Calculated properties

formula, theory, volume of the conventional unit cell (Z = 4) [Å³]
rocksalt VO, DFT (r2SCAN), 78.32